compound	space group	functional	result
MoMgSrBaO6	F-43m	MS0	conventional cell volume 514.7 Å³; number of atoms in the cell 40
BiMg5Sc6	Cmmm	r2SCAN meta-GGA	volume of the conventional unit cell 556.8 Å³; number of formula units Z 2
YGe2	Cmcm	BEEF-vdW	unit cell volume (Z = 4) 260.3 Å³
NiCrSi2	P2_1	DFT (PBE)	volume of the conventional unit cell 94.24 Å³; number of formula units Z 2
La3Pd3Pb2	P63/mcm	DFT (PBEsol)	unit cell volume (16 atoms) 408.3 Å³; volume per atom 25.52 Å³
SnCd5S4Se2	P-3m1	HISS	volume of the unit cell (12 atoms) 259.6 Å³
TaMoS3Se	P3m1	PBE+D3(BJ)	unit-cell volume (6 atoms) 112.0 Å³; volume per atom 18.66 Å³
NbMo3S8	Imm2	r2SCAN+D3(BJ)	conventional cell volume 436.4 Å³; number of formula units Z 2
Pb2PoO6	P-31m	r2SCAN meta-GGA	unit cell volume 129.2 Å³; number of formula units Z 1
V2TiNa2S6	C2/m	r2SCAN meta-GGA	cell volume 423.9 Å³; number of atoms in the cell 22
Ru7Co	P-6m2	r2SCAN meta-GGA	cell volume V 105.4 Å³; number of formula units Z 1
HgLiKSe2	I-4m2	r2SCAN meta-GGA	unit cell volume 260.0 Å³; number of atoms in the cell 10; volume per atom 26.00 Å³
InLiSeS	I2_12_12_1	vdW-DF3-opt2	volume of the unit cell (16 atoms) 388.9 Å³
CsNbB2O6	Pmn21	revPBE+D3	unit cell volume (Z = 2) 300.8 Å³
InNiZrLi	P4/nmm	r2SCAN meta-GGA	volume of the conventional unit cell (8 atoms) 135.6 Å³
Zr2MnIn	P4/mmm	DFT (PBEsol)	volume of the unit cell 74.44 Å³; number of atoms in the cell 4
Zn4Ca2B4ON	Cmmm	PET-OMat-S (machine-learned potential)	cell volume V (24 atoms) 299.3 Å³
CdLiRbO2	P3m1	DFT (PBEsol)	conventional cell volume (5 atoms) 76.35 Å³
ordered GeS0.5Te0.5	P4/mmm	r2SCAN meta-GGA	unit cell volume 93.74 Å³; number of atoms in the cell 4
CuSr2O4	I4/mmm	DFT-LDA	unit cell volume (14 atoms) 174.0 Å³
Ti2K2O5	C2/m	r2SCAN meta-GGA	unit cell volume 281.4 Å³; number of formula units Z 2; volume per atom 15.63 Å³
β-GaN	-	optB86b-vdW	cell volume V 92.80 Å³; number of formula units Z 4; volume per atom 11.60 Å³
SnTiBa2O6	Fm-3m	SevenNet-l3i5 (machine-learned potential)	unit cell volume (40 atoms) 555.7 Å³
GaZnLiN2	P6_3mc	r2SCAN meta-GGA	volume of the unit cell 109.0 Å³; number of formula units Z 2; volume per atom 10.90 Å³